When InSb₂Se₃ (space group P-3m1) is calculated with r2SCAN+rVV10, the unit cell volume (12 atoms) is 330.1 Å³.